Simulation summary

At the DFT (r2SCAN) level, Rh2Pd3 (R-3m) shows a unit cell volume (hexagonal axes) of 216.3 Å³, a number of formula units Z of 3 and a volume per atom of 14.42 Å³.
At the DFT (PBEsol) level, tetragonal HfTaN (P4/nmm) shows a unit cell volume (6 atoms) of 83.10 Å³ and a volume per atom of 13.85 Å³.